[HSE06] cubic barium manganese trioxide (remark: the magnetic order is undecided): magnetization M = 0.00 μB per atom